tetragonal TiTaAl2 (P4/mmm, #123) by PET-OMAD-S (machine-learned potential) => compression modulus 130 GPa